PtSn4 (space group Ccce) | r2SCAN | stiffness matrix element C$_{44}$ 24.9 GPa | stiffness matrix element C$_{55}$ 51.0 GPa | stiffness matrix element C$_{66}$ 32.8 GPa
FeMoO₄Cl (space group P4/nmm) | r2SCAN+U | stiffness matrix element C$_{11}$ 128 GPa | stiffness matrix element C$_{12}$ 52.3 GPa | stiffness matrix element C$_{13}$ 23.0 GPa | stiffness matrix element C$_{33}$ 19.7 GPa | stiffness matrix element C$_{44}$ 7.4 GPa | stiffness matrix element C$_{66}$ 36.5 GPa
MnMoO3(SeO3)·H2O (space group P-1) | r2SCAN+U | stiffness matrix element C$_{24}$ -5.5 GPa | stiffness matrix element C$_{25}$ -5.8 GPa | stiffness matrix element C$_{26}$ -9.8 GPa | stiffness matrix element C$_{34}$ -7.8 GPa | stiffness matrix element C$_{35}$ -12.9 GPa | stiffness matrix element C$_{36}$ -16.3 GPa
monoclinic SrPt(SO$_{4}$)$_{2}$ (space group C2/m, no. 12) | r2SCAN (remark: elastically unstable) | stiffness matrix element C$_{46}$ -1.5 GPa
C8H11Cl2CuN2 (space group P-1) | r2SCAN+rVV10 | stiffness matrix element C$_{44}$ 11.0 GPa | stiffness matrix element C$_{55}$ 9.7 GPa | stiffness matrix element C$_{66}$ 11.4 GPa | stiffness matrix element C$_{14}$ -3.2 GPa | stiffness matrix element C$_{15}$ -1.1 GPa | stiffness matrix element C$_{16}$ 6.5 GPa
YMg2Rh2 (space group P4/mbm) | r2SCAN | stiffness matrix element C$_{11}$ 174 GPa | stiffness matrix element C$_{12}$ 79.1 GPa | stiffness matrix element C$_{13}$ 60.6 GPa | stiffness matrix element C$_{33}$ 134 GPa | stiffness matrix element C$_{44}$ 40.8 GPa | stiffness matrix element C$_{66}$ 52.8 GPa
orthorhombic CaPdAs$_{2}$ (space group Cmcm, no. 63) | r2SCAN | stiffness matrix element C$_{44}$ 1.4 GPa | stiffness matrix element C$_{55}$ 74.9 GPa | stiffness matrix element C$_{66}$ 9.5 GPa
triclinic C$_{10}$H$_{8}$N$_{2}$O$_{7}$P$_{2}$Sn$_{3}$ (space group P$\bar{1}$, no. 2) | r2SCAN+rVV10 | stiffness matrix element C$_{45}$ -0.5 GPa | stiffness matrix element C$_{46}$ -1.1 GPa | stiffness matrix element C$_{56}$ -1.1 GPa